Simulation summary

Within DFT-r2SCAN, Mn4Al13Si4 [F-43m] is found to have a Mn 3d orbital occupancy per atom of 6.2, an occupied Mn 3d band center relative to the Fermi level of -2.32 eV, an Al 3p orbital occupancy per atom of 2.1, an occupied Al 3p band center relative to the Fermi level of -4.55 eV, a Si 3p orbital occupancy per atom of 2.9 and an occupied Si 3p band center relative to the Fermi level of -4.56 eV. LaRh4In [F-43m] was studied in DFT-r2SCAN, where its In 5s orbital occupancy per atom equals 1.1, its occupied In 5s band center relative to the Fermi level equals -5.74 eV, its In 5p orbital occupancy per atom equals 1.8 and its occupied In 5p band center relative to the Fermi level equals -3.09 eV. Within DFT-r2SCAN, Cd2AgRb3F9 [P-3m1, no. 164] is found to have a Rb 4p orbital occupancy per atom of 6.0, an occupied Rb 4p band center relative to the Fermi level of -9.36 eV, an Ag 4d orbital occupancy per atom of 9.4, an occupied Ag 4d band center relative to the Fermi level of -2.77 eV, a Cd 4d orbital occupancy per atom of 9.9 and an occupied Cd 4d band center relative to the Fermi level of -6.54 eV. Within r²SCAN+rVV10, C6H4BrHgNO2 [C2/c, no. 15] is found to have a N 2p orbital occupancy per atom of 3.6, a normalized first moment of the occupied N 2p projected density of states about the VBM of -4.74 eV, a H 1s orbital occupancy per atom of 0.7, a normalized first moment of the occupied H 1s projected density of states about the VBM of -5.85 eV, a Hg 5d orbital occupancy per atom of 9.9 and a normalized first moment of the occupied Hg 5d projected density of states about the VBM of -5.17 eV. Within r²SCAN+rVV10, SrLaAuTeSe2 [Cmcm] is found to have a La 5d orbital occupancy per atom of 1.9, a La 4f orbital occupancy per atom of 0.2, a normalized first moment of the occupied La 4f projected density of states about the VBM of -1.47 eV, an Au 5d orbital occupancy per atom of 9.7, a normalized first moment of the occupied Au 5d projected density of states about the VBM of -4.08 eV and a Te 5s orbital occupancy per atom of 1.8. Within DFT-r2SCAN, Al2Ru3Pr5 [I2_13, no. 199] is found to have a Pr 5d orbital occupancy per atom of 2.2, an occupied Pr 5d band center relative to the Fermi level of -1.92 eV, a Ru 4d orbital occupancy per atom of 7.5, an occupied Ru 4d band center relative to the Fermi level of -1.91 eV, an Al 3p orbital occupancy per atom of 2.0 and an occupied Al 3p band center relative to the Fermi level of -2.25 eV. GaNi2P [P2_1/c, no. 14] was studied in DFT-r2SCAN, where its P 3p orbital occupancy per atom equals 3.6 and its occupied P 3p band center relative to the Fermi level equals -5.26 eV. Within r²SCAN+rVV10, KCsSeS [P3m1, no. 156] is found to have a Cs 5p orbital occupancy per atom of 6.0, a normalized first moment of the occupied Cs 5p projected density of states about the VBM of -8.28 eV, a K 3p orbital occupancy per atom of 6.0, a normalized first moment of the occupied K 3p projected density of states about the VBM of -13.42 eV, a Se 4p orbital occupancy per atom of 4.8 and a normalized first moment of the occupied Se 4p projected density of states about the VBM of -1.62 eV.